Computed values

compound	space group	functional	result
rhombohedral Y3Pd4	No. 148	r²SCAN	Drude plasma frequency calculated with r2SCAN 2.93 eV; ρ(300 K) for 8 nm × 8 nm wire from r2SCAN 60.8 micro-ohm cm; electrical resistivity due to phonon scattering at 77 K, calculated with Ziman's formula and the r2SCAN functional 7.06 micro-ohm cm; electron transport lifetime τtr at 300 K (Drude model, r2SCAN) 16.9 fs; phonon-limited (1/ρ)(dρ/dT) at T = 300 K from r2SCAN 0.345 % per K; resistivity ratio of the least conductive to the most conductive direction at the r2SCAN level 1.17
antiperovskite Ca3PbO	Pm-3m	r²SCAN	formation energy relative to the convex hull 0.0 meV/atom; atomization energy per atom 4.15 eV per atom; volumetric mass density 5.04 g/cm³; DFT+SOC formation energy -1.772 eV per atom